First-principles data

When NaSbSeS (Cc, #9) is calculated with r2SCAN+rVV10, the compression modulus is 21 GPa.

When P vacancy in CdP2 (Pna21) (site 4a at 0.01 0.73 0.15) is calculated with r2SCAN with HSE06 band edges, the charge-state transition level (3-/2-) referenced to the VBM is 2.05 eV and the charge-state transition level (3-/2-) under the CBM is 0.06 eV.

When the (01-1) surface of SnAu2F8 (P-1, #2) (terminated by F over F and F) is calculated with r2SCAN+rVV10, the displacement of surface fluorine atoms away from the middle of the slab is -0.03 Å.

We ran r2SCAN with HSE06 band edges on crystalline VAlC2 on amorphous HfO2 (remark: a learned potential made the glass; doubtful) and found that its p-type Schottky barrier is 4.466 eV.

We ran r²SCAN on Ru2TaCa (P4/mmm, #123) and found that its reflectance at 450 nm is 52 %, its reflectance at 550 nm is 49 %, its reflectance at 633 nm is 46 % and its reflectance at 650 nm is 49 %.

When AlNO4 (P21, #4) is calculated with GGA-PBEsol, the V/N is 11.1 Å3/atom.

When GeSiTeSe3 (P1, #1) is calculated with r²SCAN, the net spin moment is 0.00 μB per atom.

When 2H graphite (carbon) (at 600 K) is calculated with r2SCAN+rVV10, the median group speed of heat-carrying modes in the direction of best heat conduction is 8.6 km s⁻¹ and the median phonon lifetime (heat-carrying modes, κ_max direction) is 3.6 ps.